DFT results

A15 niobium-germanium
functional: r2SCAN
conventional cell volume (8 atoms): 136.3 Å³

AuBaBiS3 [P21/m]
functional: MACE-MPA-0 (machine-learned potential)
volume of the unit cell (Z = 2): 315.8 Å³

ordered Al0.25Ga0.75P0.75As0.25 [Cm]
functional: MACE-MPA-0 (machine-learned potential)
unit cell volume: 343.7 Å³
number of atoms in the cell: 16

Al4CuNiTa4 [Amm2]
functional: PET-OMat-S (machine-learned potential)
unit cell volume: 309.6 Å³
number of atoms in the cell: 20

cesium ferrate [Pnma]
functional: r²SCAN+U
volume of the conventional unit cell: 587.4 Å³
number of atoms in the cell: 28
volume per atom: 20.98 Å³

Mn3Nb2Rh [P63/mmc]
functional: r2SCAN
unit cell volume (Z = 2): 161.9 Å³

ordered PbZr0.5Ti0.5O3 [Fm-3m]
functional: SevenNet-l3i5 (machine-learned potential)
unit-cell volume: 545.4 Å³
number of atoms in the cell: 40

CoNiBeGe [F-43m]
functional: r2SCAN
cell volume V (Z = 4): 167.2 Å³

V2CSe2 [P-3m1]
functional: r²SCAN+rVV10
volume of the unit cell: 74.50 Å³
number of formula units Z: 1

FeMn3S6 [P1]
functional: r2SCAN
cell volume: 185.4 Å³
number of atoms in the cell: 10

Sr16Ti15PoO48 [P-1]
functional: HSE06
conventional cell volume (Z = 1): 964.8 Å³

CSnZr2 MAX phase
functional: r2SCAN
volume of the unit cell (8 atoms): 144.6 Å³